Formula & Symmetry & Theory & Result \\
\hline
Hf$_{3}$O$_{3}$N$_{2}$ & Cmc2$_{1}$ & r2SCAN meta-GGA & elastic constant (C44) 96.4 GPa; elastic constant (C55) 95.8 GPa; elastic constant (C66) 39.5 GPa \\
Ni2PdAsTe & P21/m & r2SCAN meta-GGA & elastic constant (C46) 3.8 GPa \\
ZrTiAs$_{2}$ & P6$_{3}$mc & r2SCAN meta-GGA & elastic constant (C11) 193 GPa; elastic constant (C12) 80.6 GPa; elastic constant (C13) 92.8 GPa; elastic constant (C33) 216 GPa; elastic constant (C44) 116 GPa \\
Ag$_{2}$HgSiTe$_{4}$ & I$\bar{4}$2m & r2SCAN+rVV10 & elastic constant (C11) 59.1 GPa; elastic constant (C12) 41.2 GPa; elastic constant (C13) 42.7 GPa; elastic constant (C33) 59.0 GPa; elastic constant (C44) 18.8 GPa; elastic constant (C66) 19.9 GPa \\
KTl$_{5}$Br$_{6}$ & C2/m & r2SCAN+rVV10 & elastic constant (C46) 9.6 GPa \\
Tb$_{7}$MnI$_{12}$ & R$\bar{3}$ & r2SCAN+rVV10 & elastic constant (C11) 45.2 GPa; elastic constant (C12) 13.4 GPa; elastic constant (C13) 12.4 GPa; elastic constant (C33) 34.8 GPa; elastic constant (C44) 15.3 GPa; elastic constant (C14) 3.5 GPa \\
MgZrIrAl & F$\bar{4}$3m & r2SCAN meta-GGA & elastic constant (C11) 199 GPa; elastic constant (C12) 126 GPa; elastic constant (C44) 102 GPa \\
Y$_{2}$Ni$_{3}$GaGe$_{4}$ & P$\bar{4}$m2 & r2SCAN meta-GGA & elastic constant (C11) 185 GPa; elastic constant (C12) 62.9 GPa; elastic constant (C13) 105 GPa; elastic constant (C33) 169 GPa; elastic constant (C66) 49.1 GPa \\
Ag$_{2}$Al$_{3}$ & Immm & r2SCAN meta-GGA & elastic constant (C44) 14.6 GPa; elastic constant (C55) 48.7 GPa; elastic constant (C66) 37.1 GPa \\
ZnMnCr4S8 & F-43m & r2SCAN meta-GGA & elastic constant (C11) 132 GPa; elastic constant (C12) 69.8 GPa; elastic constant (C44) 50.7 GPa \\
vanadium sesquioxide & Iba2 & r2SCAN+U & elastic constant (C11) 316 GPa; elastic constant (C12) 160 GPa; elastic constant (C13) 164 GPa; elastic constant (C22) 328 GPa; elastic constant (C23) 159 GPa; elastic constant (C33) 306 GPa \\
monoclinic CoSeO3·H2O & P2_1/c, no. 14 & r2SCAN+U+rVV10 & elastic constant (C44) 15.0 GPa; elastic constant (C55) 15.6 GPa; elastic constant (C66) 25.2 GPa; elastic constant (C15) -0.2 GPa; elastic constant (C25) 3.0 GPa; elastic constant (C35) -3.0 GPa \\
La$_{5}$NbN$_{6}$ & C2/m & r2SCAN meta-GGA & elastic constant (C11) 252 GPa; elastic constant (C12) 101 GPa; elastic constant (C13) 89.5 GPa; elastic constant (C22) 241 GPa; elastic constant (C23) 86.1 GPa; elastic constant (C33) 261 GPa \\
Y$_{6}$Sb$_{2}$Te$_{3}$Se & C2/m & r2SCAN+rVV10 & elastic constant (C46) -11.9 GPa \\
MgGa3Al2 & Cmmm & r2SCAN meta-GGA & elastic constant (C11) 76.7 GPa; elastic constant (C12) 54.7 GPa; elastic constant (C13) 52.2 GPa; elastic constant (C22) 96.6 GPa; elastic constant (C23) 50.2 GPa; elastic constant (C33) 101 GPa \\
NiCrO(PO4) & C2/c & r2SCAN+U & elastic constant (C46) 3.7 GPa \\